DFT-r2SCAN run on Na3FeF6 [P21/c] (remark: the magnetic order is undecided) finished: magnetic moment = 0.00 μB per atom
DFT-r2SCAN run on AgNbSe2 [P63/mmc] finished: magnetic moment = 0.00 μB per atom
DFT-r2SCAN run on Ir2MnAl [I4/mmm] finished: magnetic moment = 1.00 μB per atom
DFT-r2SCAN run on Zr2ReRu5B [I4mm] finished: magnetic moment = 0.00 μB per atom
r2SCAN+D4 run on HfPtGe [Pnma] finished: magnetic moment = 0.00 μB per atom
DFT-r2SCAN run on LiAlSeBr2 [Cc] finished: magnetic moment = 0.00 μB per atom
DFT-r2SCAN run on LuFeNi [Imma] finished: magnetic moment = 0.83 μB per atom
r2SCAN+rVV10 run on PbZn2PI3 [Pm] finished: magnetic moment = 0.00 μB per atom
DFT-r2SCAN run on Mg2Ni2In [P4/mbm] finished: magnetic moment = 0.00 μB per atom
DFT-PBE run on LaIr2B2C [I4/mmm] finished: magnetic moment = 0.00 μB per atom
DFT-r2SCAN run on Pb2PdCl6 [C2/m] finished: magnetic moment = 0.00 μB per atom
r2SCAN+rVV10 run on InCl [P63/mmc] finished: magnetic moment = 0.00 μB per atom
r2SCAN+rVV10 run on Rb2LiGaF6 [Fm-3m] finished: magnetic moment = 0.00 μB per atom
DFT-PBEsol run on Ti2Se2S [Immm] finished: magnetic moment = 0.00 μB per atom
DFT-r2SCAN run on LiCoAs [F-43m] finished: magnetic moment = 0.00 μB per atom
DFT-PBEsol run on CsV3Sn3Sb2 [P3m1] finished: magnetic moment = 0.00 μB per atom
DFT-r2SCAN run on MgAl2O4 [R3m] finished: magnetic moment = 0.00 μB per atom
r2SCAN+U run on Fe3F8 [P-1] finished: magnetic moment = 0.36 μB per atom
r2SCAN+rVV10 run on Pd2Hg [Cmmm] finished: magnetic moment = 0.00 μB per atom
DFT-r2SCAN run on L12 ytterbium trialuminide finished: magnetic moment = 0.00 μB per atom
r2SCAN+rVV10 run on Rh2CuSb [I4/mmm] finished: magnetic moment = 0.00 μB per atom
r2SCAN+U run on CaMn4O8 [Pmmn] finished: magnetic moment = 0.00 μB per atom
DFT-r2SCAN run on chalcopyrite silver aluminum sulfide finished: magnetic moment = 0.00 μB per atom
DFT-PBE run on Mn5Si3-type Y5Si3 finished: magnetic moment = 0.00 μB per atom
DFT-r2SCAN run on Li2IrAu [Imm2] finished: magnetic moment = 0.11 μB per atom
r2SCAN+rVV10 run on PdP2H2 [P21/c] finished: magnetic moment = 0.00 μB per atom
DFT-PBE run on Mo6IrSi [Pm-3] finished: magnetic moment = 0.00 μB per atom
r2SCAN+rVV10 run on YAsTe [Pnma] finished: magnetic moment = 0.00 μB per atom
r2SCAN+U run on La3CdMn4O12 [R-3c] finished: magnetic moment = 0.75 μB per atom
DFT-r2SCAN run on ordered Rb1.5Na0.5Pb2O3 [R3] finished: magnetic moment = 0.00 μB per atom
DFT-r2SCAN run on RbSi2As2 [C2/m] finished: magnetic moment = 0.00 μB per atom
r2SCAN+U run on Fe3Sb2O10 [C2] finished: magnetic moment = 0.00 μB per atom